## Sc$_6$Ni$_2$Al (Immm)
DFT (r2SCAN) results
magnetic moment: 0.00 μB per atom

## Fe3MnPtNi7 (Pmmm)
r2SCAN+rVV10 results
magnetic moment: 1.57 μB per atom

## K$_2$FeGeTe$_4$ (I$\bar{4}$2m)
DFT (r2SCAN) results
magnetic moment: 0.50 μB per atom

## YbFeOSe (P6$_3$mc)
DFT (r2SCAN) results
magnetic moment: 0.00 μB per atom

## Ti8Sn4ON3 (P-3m1)
DFT (r2SCAN) results
magnetic moment: 0.00 μB per atom

## Ac2MnScS6 (P21/c)
DFT (r2SCAN) results
magnetic moment: 0.00 μB per atom

## Y$_2$Ni$_2$O$_7$ (Fd$\bar{3}$m)
HSEsol results
magnetic moment: 0.00 μB per atom

## ordered UGe$_{1.5}$Si$_{1.5}$ (Pmmm)
DFT (r2SCAN) results
magnetic moment: 0.00 μB per atom

## CrSnS$_2$ (Cm)
r2SCAN+rVV10 results
magnetic moment: 0.00 μB per atom

## MnHg$_3$S$_2$Te$_2$ (R$\bar{3}$m)
DFT (r2SCAN) results
magnetic moment: 0.60 μB per atom

## Fe3NiPd12 (P4/mmm)
DFT (r2SCAN) results
magnetic moment: 0.96 μB per atom

## HfVAl (Amm2)
DFT (r2SCAN) results
magnetic moment: 0.00 μB per atom

## RhV$_2$S$_6$ (C2/m)
r2SCAN+rVV10 results
magnetic moment: 0.00 μB per atom

## Sc$_2$Zr$_3$C$_5$ (R$\bar{3}$m)
DFT (r2SCAN) results
magnetic moment: 0.00 μB per atom

## NaCa2Ga2N2H (I4/mmm)
DFT (r2SCAN) results
magnetic moment: 0.00 μB per atom

## BaAgTeF (P4/nmm)
r2SCAN+rVV10 results
magnetic moment: 0.00 μB per atom

## Ra$_2$Ba$_3$Pb$_2$Te$_4$ (R$\bar{3}$m)
optB86b-vdW results
magnetic moment: 0.00 μB per atom

## Mg$_2$MnCl$_6$ (C2/m), sheet, 1 layer
vdW-DF-C09 results
magnetic moment: 0.56 μB per atom

## AgSi$_{15}$C$_{16}$ (I$\bar{4}$3m)
DFT (r2SCAN) results
magnetic moment: 0.00 μB per atom

## Ti$_3$PdO (I4/mcm)
DFT (r2SCAN) results
remark: the magnetic order is undecided
magnetic moment: 0.26 μB per atom

## monoclinic PuNb₂O₈ (C2/m, no. 12)
DFT (r2SCAN) results
magnetic moment: 0.18 μB per atom

## Fe$_8$SnSe$_{18}$ (P$\bar{1}$)
r2SCAN+rVV10 results
magnetic moment: 0.00 μB per atom

## calcite-type GaBO$_3$ (R$\bar{3}$c)
r2SCAN0 results
magnetic moment: 0.00 μB per atom

## Rh$_2$NiAl (P4/mmm)
DFT (r2SCAN) results
magnetic moment: 0.00 μB per atom